Calculated properties

LaPdGeP in No. 129 by vdW-DF-cx => density of states within about 0.2 eV of the Fermi level 0.511 states/eV per atom